hexagonal MgTiNi (No. 180) | PBE | cell volume (18 atoms): 286.7 Å³
cubic In2O3 | PBEsol | volume of the unit cell: 1053 Å³ | number of atoms in the cell: 80
HgSnS2 (R-3m) | vdW-DF-C09 | cell volume V (hexagonal axes, 24 atoms): 536.1 Å³
orthorhombic WMo3S8 (No. 25) | PET-OMat-S+D3(BJ) (machine-learned potential) | conventional cell volume: 210.4 Å³ | number of formula units Z: 1 | volume per atom: 17.53 Å³
cubic LuRu2 (No. 227) | r2SCAN | cell volume V (24 atoms): 409.0 Å³
cubic Cs3In5Cl12 (No. 229) | r2SCAN+rVV10 | cell volume V (40 atoms): 1226 Å³
hexagonal GaAlP2 (No. 186) | r2SCANh | volume of the conventional unit cell: 163.0 Å³ | number of formula units Z: 2 | volume per atom: 20.37 Å³
trigonal RhNi3Se8 (No. 164) | r2SCAN+D3(BJ) | unit-cell volume (Z = 1): 220.1 Å³
trigonal RaMgAsH (No. 156) | r2SCAN | conventional cell volume: 96.00 Å³ | number of formula units Z: 1
Ba4Mg3Cd (P4/mmm) | rMS-RPBEl | unit-cell volume: 335.0 Å³ | number of atoms in the cell: 8
tetragonal Sr2CuO2Br2 (No. 139) | B3LYP (remark: it relaxed far from the starting structure) | unit-cell volume: 396.6 Å³ | number of formula units Z: 2 | volume per atom: 28.33 Å³
monoclinic Si (No. 12) | SCC-DFTB (tight binding) | unit cell volume (16 atoms): 339.5 Å³
tetragonal ZrTiZnIn (No. 99) | HISS | cell volume V: 74.46 Å³ | number of formula units Z: 1 | volume per atom: 18.61 Å³
hexagonal HoSeH (No. 187) | BEEF-vdW (remark: not the ground state) | unit-cell volume (Z = 1): 51.60 Å³
trigonal Sc3As2S (No. 164) | LDA | unit-cell volume: 110.6 Å³ | number of atoms in the cell: 6
tetragonal RaCd2P2 (No. 139) | r2SCAN+rVV10 | volume of the conventional unit cell: 253.5 Å³ | number of formula units Z: 2 | volume per atom: 25.35 Å³
rhombohedral Sr2Pd3In (No. 166) | r2SCAN+D3(BJ)-ATM | conventional cell volume (hexagonal axes, Z = 3): 389.5 Å³
NaPt6Ge4 (P-6m2) | PBEsol | unit cell volume (11 atoms): 177.9 Å³
In2AlGaB2P6 (P1) | PBEsol | unit cell volume: 220.0 Å³ | number of formula units Z: 1
monoclinic Ba2InSnAs (No. 11) | r2SCAN | unit-cell volume: 382.8 Å³ | number of formula units Z: 2
tetragonal Sr2TeH2 (No. 139) | PBEsol | unit cell volume (10 atoms): 217.4 Å³
Ge2Te3 (P-31m) | r2SCAN+rVV10 | conventional cell volume: 294.9 Å³ | number of formula units Z: 2
rhombohedral Ta4B3P (No. 166) | PET-MAD-S 1.6 (machine-learned potential) | unit cell volume (hexagonal axes, Z = 3): 314.6 Å³
hexagonal CsTbS2 (No. 194) | PBEsol | unit cell volume: 224.9 Å³ | number of atoms in the cell: 8 | volume per atom: 28.11 Å³